DFT results

Within DFT (r2SCAN), ZnH4C4O4 (space group #5) is found to have a ratio of bulk modulus to shear modulus of 2.07, a longitudinal wave velocity of 4.07 km/s, a transverse acoustic velocity of 2.20 km/s, an average sound speed v_avg of 2.46 km/s, a T_Debye of 334 K and a theoretical minimum κL of 0.98 W/(m·K). Sr2Fe(CO3)F5 (space group #14) was studied in r²SCAN+U, where its magnetization M equals 0.00 μB/atom. Ga vacancy in CuMg2GaS4 (space group I-42m) was studied in hybrid DFT (HSE06), where its (-3/-2) triple acceptor level above the valence band equals 2.05 eV and its (-3/-2) triple acceptor level below the conduction band equals 0.91 eV. Within DFT (r2SCAN), AcCuSeS (space group #14) is found to have an average partial charge on copper by Bader partitioning of 0.36 e, an average partial charge on actinium by Bader partitioning of 2.03 e, an average partial charge on selenium by Bader partitioning of -1.08 e and an average partial charge on sulfur by Bader partitioning of -1.30 e. Within r²SCAN, of the electrons alone, at long wavelengths, defect chalcopyrite ZnAl2Te4 is found to have a double refraction of 0.010 and a refr. index of 2.692. Within r²SCAN + SOC, Na2ZnGe (space group Cmcm) (remark: The undoped crystal's own electrons and holes change the coefficient by 10 μV/K or more up to 10²⁰ per cm³ at 300 K, up to 10²⁰ at 600 K and up to 10²⁰ at 900 K, and the second set's often at heavier doping and lower temperature too. Those values, of which some even have their sign reversed, hang on the overlap, and on giving electrons and holes the same relaxation time. r2SCAN can close a real gap. HSE06 gives these bands no gap) is found to have a σcc/τ at zero doping and T = 300 K of 18 ×10¹⁸ per Ω m s, a σcc/τ at zero doping and T = 600 K of 25 ×10¹⁸ per Ω m s and a σcc/τ at zero doping and T = 900 K of 34 ×10¹⁸ per Ω m s. C18H14N4S3 (space group C2/c) was studied in r²SCAN+rVV10, where its energy above hull (E_hull) equals 233 meV per atom, its cohesive energy Ec equals 5.08 eV/atom and its mass per unit volume equals 1.56 g/cc. VSbSe (space group #12) was studied in r²SCAN+rVV10, where its 3d orbital population per V atom (occupied states) equals 3.9, its V 3d-band center vs. EF (occupied states) equals -2.22 eV, its 5s orbital population per Sb atom (occupied states) equals 1.8, its Sb 5s-band center vs. EF (occupied states) equals -9.20 eV, its 5p orbital population per Sb atom (occupied states) equals 3.3 and its Sb 5p-band center vs. EF (occupied states) equals -2.93 eV. Within r²SCAN + SOC, Rb2RhF6 (space group #164) is found to have a magnetic anisotropy energy density of -5.77 MJ/m³ and a magneto-crystalline anisotropy energy E_MCA of -5.2 meV per magnetic atom. TlUTe2Cl (space group P21/m) was studied in r²SCAN+rVV10, where its energy above hull (E_hull) equals 82 meV per atom, its cohesive energy Ec equals 4.01 eV/atom and its mass per unit volume equals 6.80 g/cc. Within r²SCAN + SOC, ZnSe (space group #160) is found to have an electrical conductivity per relaxation time σ/τ of the undoped material at 900 K of 6.8e-05 ×10¹⁸ per Ω m s. Within hybrid DFT (HSE06), O-site C next to Hf-site Sr (CO–SrHf) in monoclinic HfO2 (space group #14) (remark: C_O–Sr_Hf(+4) may not be converged; the host may rearrange around C_O(+6); C_O(+6) may not be converged) is found to have an association energy (C(O)[+6] + Sr(Hf)[-2] ⇌ (C(O)–Sr(Hf))[+4], isolated defects minus complex) of 3.37 eV. Within hybrid DFT (HSE06), Mg-site Al (AlMg) in Mg3ZnO4 (space group #8) (site 2a at 0.25 0 0.92) (remark: further charges may be stable) is found to have a (0/+1) donor level above the valence band of 4.21 eV and a (0/+1) donor level below the conduction band of 0.11 eV. Within rev-vdW-DF2, In-site Sn (SnIn) (6-fold site) in In3S4 (space group #141) (1 in 12) (remark: doubtful: it includes the strain energy of another functional's geometry) is found to have a ΔE_sub of 0.26 eV. KTlSnTe2 (space group #12) was studied in r²SCAN+rVV10, where its nearest-neighbour bond length d(Sn–Te) equals 2.86 Å, its nearest-neighbour bond length d(Tl–Te) equals 3.08 Å and its nearest-neighbour bond length d(K–Te) equals 3.49 Å. In the lab, CsPrZnTe3 (Cmcm) shows a density of 5.379 g/cm³ (orthorhombic, 153 K, calculated from X-ray cell). Within r²SCAN+rVV10, CsPrZnTe3 (space group #63) (remark: 4f levels left out) is found to have an energy above hull (E_hull) of 0.0 meV per atom, a mass per unit volume of 5.33 g/cc and a DFT+SOC formation energy of -1.294 eV/atom. Ba3TiO5 (space group #140) was studied in DFT (r2SCAN), where its mass per unit volume equals 5.64 g/cc, its formation energy with respect to competing phases equals -7 meV per atom and its cohesive energy Ec equals 5.95 eV/atom. Fe5Pt2PdNi2 (space group P4/mmm) was studied in DFT (r2SCAN), where its magnetization M equals 1.74 μB/atom. La3Sc7Pt4 (space group #12) was studied in DFT (r2SCAN), where its D(EF) equals 1.07 per eV per atom. Rb3NaCd2F9 (space group #164) was studied in DFT (r2SCAN), where its nearest-neighbour bond length d(Cd–F) equals 2.13 Å, its nearest-neighbour bond length d(Na–F) equals 2.23 Å and its nearest-neighbour bond length d(Rb–F) equals 3.03 Å. Within DFT (r2SCAN), Co4Ga (space group #166) is found to have a shear modulus G of 85 GPa and a Young modulus of 221 GPa. Ba3NiSb2O9 (space group #164) was studied in r²SCAN+U, where its magnitude of CQ(Sb) equals 61.1 MHz and its highest Sb NQR frequency equals 18.3 MHz. Within DFT (r2SCAN), FeNbO4 (space group #109) is found to have a magnetization M of 0.00 μB/atom. Cu (space group #225) (+2% uniaxial strain along [001], other dimensions held) was studied in hybrid DFT (HSE06), where its DOS near EF (about ±0.2 eV) equals 0.226 states/eV per atom and its average Fermi velocity equals 14.47 10⁵ m/s. An atomically thin sheet of 1T-PtSe2 (space group #164) (2 layers) was studied in DFT (LDA), where its cleaving energy equals 0.42 J m⁻². O-site N (NO) in Ba8In8O19 (space group #8) (site 4b at 0.22 0.11 0.26) was studied in r²SCAN with HSE06 band edges, where its full width at half maximum of the emission band at 300 K for hole capture at charge -1 equals 0.50 eV. Within DFT (r2SCAN), CaPdPb (space group P-62m) is found to have an energy below which phonons contribute half of the electrical resistivity at 77 K of 7.4 meV. La2YRuO6 (space group #14) was studied in DFT (r2SCAN), where its compression modulus equals 169 GPa. Nb2VSi2 (space group #127) was studied in r²SCAN+SOC, where its DOS near EF (about ±0.2 eV) equals 0.673 states/eV per atom. Within r²SCAN+rVV10, CrHfTe4 (space group P2/m) is found to have a 44 component of the elastic stiffness tensor in Voigt notation of 12.5 GPa, a 55 component of the elastic stiffness tensor in Voigt notation of 12.3 GPa, a 66 component of the elastic stiffness tensor in Voigt notation of 22.5 GPa, a 15 component of the elastic stiffness tensor in Voigt notation of -5.8 GPa, a 25 component of the elastic stiffness tensor in Voigt notation of 4.7 GPa and a 35 component of the elastic stiffness tensor in Voigt notation of 0.1 GPa. Within r²SCAN+rVV10 with HSE06 band edges, Ni on Sn's site in SnF4 (space group I4/mmm) (in the growth that favours it most) is found to have a ΔHf (EF = E_VBM + Eg/2) of 1.88 eV. Holes in Ag2Al2Te3S (space group C2) was studied in HSE06 + SOC, where its maximum power factor per unit relaxation time (PF/τ) at 300 K equals 13 ×10¹⁰ W/(m K² s), its maximum power factor per unit relaxation time (PF/τ) at 600 K equals 26 ×10¹⁰ W/(m K² s) and its maximum power factor per unit relaxation time (PF/τ) at 900 K equals 32 ×10¹⁰ W/(m K² s).